DFT results

PET-OMAD-S (machine-learned potential) gives tetragonal CdSbAlS4 in I-4, no. 82 a unit-cell volume (14 atoms) of 344.5 Å³.
PET-OMat-S (machine-learned potential) gives ZnGa2SiN4 in Pmm2 a unit-cell volume (Z = 1) of 90.01 Å³.
PBE predicts that tetragonal Mg2In5Ga in P4/mmm, no. 123 has a unit-cell volume (8 atoms) of 194.4 Å³.
r²SCAN predicts that orthorhombic Rb2Na2HfTe4 in C222, no. 21 has a unit-cell volume (18 atoms) of 769.5 Å³.
PBE predicts that triclinic TaNb2VO8 in P-1, no. 2 has a unit-cell volume of 140.5 Å³ and a number of formula units Z of 1.
optPBE-vdW predicts that α-Ti in P63/mmc has a unit-cell volume of 34.62 Å³ and a number of atoms in the cell of 2.
PBEsol gives orthorhombic Ti3WCN2 in Imm2, no. 44 a unit-cell volume (Z = 2) of 150.3 Å³ and a volume per atom of 10.73 Å³.
PBE predicts that Ba2LaAl3 in P63/mmc has a unit-cell volume (12 atoms) of 374.9 Å³ and a volume per atom of 31.24 Å³.
PET-MAD-S 1.6 (machine-learned potential) predicts that beta-tritin tetranitride in P63/m, no. 176 has a unit-cell volume of 234.6 Å³, a number of formula units Z of 2 and a volume per atom of 16.75 Å³.
PBEsol gives PtPdGeSi in P21/m a unit-cell volume (Z = 2) of 123.2 Å³.
r²SCAN predicts that orthorhombic Mg3Hf2ZrO9 in Cmmm, no. 65 has a unit-cell volume (30 atoms) of 409.8 Å³.
r²SCAN gives monoclinic KVMoO6 in Cc, no. 9 a unit-cell volume (36 atoms) of 531.7 Å³.
PBEsol predicts that hexagonal Zr3Ti3Al2Si in P-62m, no. 189 has a unit-cell volume (9 atoms) of 164.0 Å³.
MACE-MPA-0 (machine-learned potential) predicts that monoclinic Ag2ZnSnSTe3 in Cm, no. 8 has a unit-cell volume (Z = 2) of 487.1 Å³.
LAK predicts that rock-salt lanthanum mononitride in Fm-3m, no. 225 has a unit-cell volume of 153.3 Å³, a number of atoms in the cell of 8 and a volume per atom of 19.16 Å³.
PET-OMat-S (machine-learned potential) gives tetragonal CaAgSiGe2 in I4mm, no. 107 a unit-cell volume of 208.1 Å³ and a number of formula units Z of 2.
TPSS gives tetragonal LiGaO2 (lithium metagallate) in I41/amd, no. 141 a unit-cell volume (Z = 4) of 140.8 Å³.
MACE-MPA-0 (machine-learned potential) gives monoclinic La3Y2LuSb3P3 in Cm, no. 8 a unit-cell volume (24 atoms) of 678.7 Å³ and a volume per atom of 28.28 Å³.
r²SCAN gives orthorhombic CeNb3O9 in Cmmm, no. 65 a unit-cell volume (104 atoms) of 1446 Å³.
PBEsol predicts that MnB4 in P21/c has a unit-cell volume (20 atoms) of 141.4 Å³.
vdW-DF-cx gives LiH in Fm-3m a unit-cell volume of 66.63 Å³ and a number of formula units Z of 4.
r²SCAN predicts that rhombohedral Y2NiZn16 in R3m, no. 160 has a unit-cell volume (hexagonal axes) of 868.1 Å³ and a number of atoms in the cell of 57.
PET-OMat-S (machine-learned potential) gives Cd3HgS4 in Cm a unit-cell volume of 422.0 Å³, a number of formula units Z of 2 and a volume per atom of 26.38 Å³.
r2SCAN+U predicts that rhombohedral Mg2ZnNpO6 in R3, no. 146 has a unit-cell volume (hexagonal axes, Z = 3) of 342.6 Å³.